Calculated properties

## SrCoPdGe2 (space group I-4m2)
r2SCAN results
EFG tensor eigenvalue Vzz for Sr: -2.39 ×10²¹ V/m²
η of the EFG at Sr: 0.07
Sr quadrupolar coupling magnitude: 17.6 MHz
highest zero-field quadrupole resonance frequency of the Sr nuclei: 2.94 MHz
EFG tensor eigenvalue Vzz for Co: -0.98 ×10²¹ V/m²
η of the EFG at Co: 0.18

## double perovskite barium zinc tungstate
r2SCAN results
EFG tensor eigenvalue Vzz for Ba: 0.00 ×10²¹ V/m²
EFG tensor eigenvalue Vzz for Zn: 0.00 ×10²¹ V/m²
EFG tensor eigenvalue Vzz for W: 0.00 ×10²¹ V/m²
EFG tensor eigenvalue Vzz for O: 3.11 ×10²¹ V/m²
η of the EFG at O: 0.00
O quadrupolar coupling magnitude: 1.92 MHz